Simulation summary

Zr₅Mo (C2/m, #12) ((001) biaxial strain, ε = +2.4%) was studied in r2SCAN (remark: without LO-TO splitting), where its highest Γ-point phonon frequency equals 188 1/cm.